Formula, Symmetry, Theory, Distance between the nearest silver and sulfur atoms [Å], Distance between the nearest bismuth and sulfur atoms [Å]
monoclinic AgBi4S7, Cm, r2SCAN+rVV10, 2.43, 2.62